DFT results

* Mg2ZnAl2 in C2/c: DFT (r2SCAN) states at the Fermi level per eV per atom of its element (Zn 3d) 0.009, states at the Fermi level per eV per atom of its element (Al 3p) 0.28
* Pm-3m CsBr(110) on P41212 SiO2(100): r2SCAN+rVV10 with HSE06 band edges valence offset (film less substrate) 3.23 eV, conduction offset (film less substrate) 1.24 eV
* orthorhombic Pd8Sn2Bi in Immm: DFT (r2SCAN) mean interband ε2 from 800 to 2500 nm 46
* monoclinic Y2MgZrO6 in P2_1/c: DFT (r2SCAN) calculated band gap 5.05 eV
* orthorhombic La2SiO4Se in Pbcm, missing O atom, site multiplicity 8, Wyckoff letter e, coordinates 0.23 0.58 0.03: DD-RSH-CAM (remark: further charges may be stable) transition level above valence band (+2/0) 1.38 eV, transition level below conduction band (+2/0) 3.03 eV, transition level above valence band (0/-2) 3.82 eV, transition level below conduction band (0/-2) 0.59 eV
* V3WFe2 in P4/mmm: DFT (r2SCAN) sizes of spin moments (with spin-orbit coupling, W) 0.28 μB, sizes of spin moments (with spin-orbit coupling, Fe) 2.47 μB, net spin moment (with spin-orbit coupling) 1.26 μB per formula unit
* hexagonal La3AgSiS7 in P6_3: r2SCAN+SOC valence spin splitting 26 meV, conduction spin splitting 0.00 meV
* trigonal CaMg2N2 in P-3m1, p-type transport: HSE06+SOC highest power factor over relaxation time (300 K) 19 ×10¹⁰ W/(m K² s), highest power factor over relaxation time (600 K) 51 ×10¹⁰ W/(m K² s), highest power factor over relaxation time (900 K) 82 ×10¹⁰ W/(m K² s)
* trigonal MgZn5S4Se2 in P3m1, under an applied pressure of 4 GPa: DFT (r2SCAN) volume 20.0 Å³/atom
* hexagonal CaYMg14 in P-6m2: DFT (r2SCAN) volume 24.5 Å³/atom
* monoclinic MgCdS2 in Cm: DFT (r2SCAN) elastic constant (C46) 6.9 GPa
* Na3Ba2NpO6 in C2/m: DFT (r2SCAN) sizes of spin moments (with spin-orbit coupling, Np) 1.69 μB, net spin moment (with spin-orbit coupling) 1.87 μB per formula unit
* orthorhombic LuTeAt in Pmmn: r2SCAN shifted to the HSE06 gap+SOC refractive index at 589 nm (along a) 3.12, refractive index at 589 nm (along b) 3.19, refractive index at 589 nm (along c) 2.77
* triclinic Na4TeO5 in P-1: DFT (r2SCAN) static dielectric constant 12.4
* Cd4HgS3Se2 in Imm2, (010) surface, 10.5 Å film: DFT-PBEsol surface ionization energy 5.74 eV
* monoclinic C2H12GaN2O11P3 in Cc: r2SCAN+rVV10 electrons per atom (filled shells, Ga 4p) 0.8, band centre from the valence band top (filled shells, Ga 4p) -5.26 eV, electrons per atom (filled shells, C 2p) 2.9, band centre from the valence band top (filled shells, C 2p) -4.98 eV, electrons per atom (filled shells, P 3p) 1.1, band centre from the valence band top (filled shells, P 3p) -5.29 eV